DFT results

B₃Li₂O₁₃Yb₅ [P2₁/m, monoclinic] by r2SCAN → effective valence band density of states (300 K) 5.5e+20 cm^-3, spacing between the uppermost valence band and the next one of like spin 0.07 eV, energy separation between the spin-up and spin-down valence-band maxima 0.01 eV
CuPt3O6 [Cmmm] by r2SCAN+U → mean Bader basin volume V_Bader of Cu 10.0 Å^3, mean Bader basin volume V_Bader of Pt 14.1 Å^3, mean Bader basin volume V_Bader of O 9.9 Å^3
Pnma Cr3C2(001) on Pa-3 RuS2(100) by r2SCAN+rVV10 → shortest nearest-neighbor distance across the interface 2.14 angstrom, interface dipole 0.33 eV
SrVₓRu₁₋ₓO₃ (x = 0.25) [Pm3̄m, cubic], random mixed crystal by r2SCAN+U → alloy formation energy relative to the end members -18.4 meV/atom, regular-solution interaction parameter -0.491 eV per shared site, total spin moment per atom 0.35 μB per atom, theoretical density 6.22 g/cm^3, excess volume relative to Vegard's law -0.2 %
BiCa₂IrO₆ [P2₁/c, monoclinic] by r2SCAN → shear modulus G 48.2 GPa, Young's modulus E 129 GPa, Poisson's ratio σ 0.34, theoretical density 7.26 g/cm^3, inverse volume compressibility 134 GPa, universal anisotropy factor AU 0.83
Ba6Re2N6O [R-3], +0.8% biaxial strain in the (0001) plane by PBEsol → spin polarization near EF -2.35 %, maximum spin magnetic moment on a single atom 0.027 μ_B, strain energy Es 1.190 meV/atom, mean in-plane normal stress in the tension-positive convention 1.077 GPa
NiPd8In5 [Amm2], on the lattice of NiAg8In5 by r2SCAN+rVV10 → DOS within ~0.4 eV of EF 0.560 states/eV per atom
Al₂MgPd [Cmcm, orthorhombic] by r2SCAN → bandwidth of hyperbolic dispersion 0.00 eV, mean imaginary part of the interband dielectric function from 800 to 2500 nm 37
Fe₆NiPt [I4/mmm, tetragonal] by PBEsol → maximum spin magnetic moment on a single atom 2.566 μ_B
Cu₃Zn₈Zr₃ [Immm, orthorhombic] by r2SCAN → ε2 at 0.5 eV excluding the intraband (Drude) term 80, ε2 at 0.75 eV excluding the intraband (Drude) term 48, ε2 at 1 eV excluding the intraband (Drude) term 43, ε2 at 1.25 eV excluding the intraband (Drude) term 31, ε2 at 1.5 eV excluding the intraband (Drude) term 23, ε2 at 2 eV excluding the intraband (Drude) term 16
RbPbClF2 [Cmcm] by r2SCAN → zz component of the Rb electric-field-gradient tensor in its principal axis system 1.45 ×10²¹ V/m², EFG asymmetry (Rb) 0.82, magnitude of the Rb quadrupole coupling constant 4.66 MHz, frequency of the uppermost Rb NQR line 2.58 MHz, zz component of the Pb electric-field-gradient tensor in its principal axis system -13.5 ×10²¹ V/m², EFG asymmetry (Pb) 0.83
Ni21Zn2B6 [Fm-3m] by r2SCAN → shear modulus G 93.1 GPa, Young's modulus E 247 GPa, Poisson's ratio σ 0.33, theoretical density 8.51 g/cm^3, inverse volume compressibility 236 GPa, universal anisotropy factor AU 0.02